Calculated properties

r2SCAN meta-GGA run on Ge1 Pt5 Sc6 in P2/m finished: crystallographic density D_x = 10.20 g/cm^3, formation energy ΔE_cp relative to the most competing phases = 56 meV per atom, cohesive energy per atom = 5.91 eV per atom, total DOS at the Fermi energy = 0.49 per eV per atom
r2SCAN+rVV10 run on H2 I1 Rb1 in Pmmn finished: effective mass of electrons = 1.00 m_e
r2SCAN meta-GGA run on Ba1 Ca1 In4 La2 in R-3m finished: bare intraband plasma frequency ħω_p = 3.49 eV, first (lowest) plasmon energy = 9.95 eV, −ε′/ε″ (633 nm) = 0.41, solar absorptance at zero transmittance = 39 %, visible light transmittance of a 10 nm film = 26 %, width of the photon-energy range with hyperbolic dispersion = 0.00 eV
r2SCAN meta-GGA run on BaIn2Sn8 in C2/m finished: ΔH_f = -0.07 eV per atom
r2SCAN meta-GGA run on Cu1 Ir3 in R-3m finished: ħω_p = 7.7 eV, RMS Fermi speed = 0.68 ×10⁶ m/s, D(E_F) including both spins = 0.67 per eV per atom, electron-phonon coupling strength = 0.31, λ_tr = 0.35, phonon energy at 50% of the integrated transport EPC strength λ_tr = 18 meV
r2SCAN meta-GGA run on Cu2 Mg5 Y1 in Immm finished: optical dielectric constant (real part, 633 nm) = -11, ε_2 at 633 nm = 16
r2SCAN+rVV10 run on Ba1 Cu1 Sb2 Te4 in Cmcm finished: average QTAIM charge of Ba = 1.41 e, average QTAIM charge of Cu = 0.18 e, average QTAIM charge of Sb = 0.53 e, average QTAIM charge of Te = -0.66 e
r2SCAN with HSE06 band edges run on Ni₃Fe/a-HfO₂ (remark: a learned potential made the glass; doubtful) finished: Φ_Bp = 3.587 eV